Calculated properties

Ti$_8$CN$_7$ (Fm$\bar{3}$m) was studied in DFT-r2SCAN, where its conventional cell volume equals 611.2 Å³ and its number of atoms in the cell equals 64.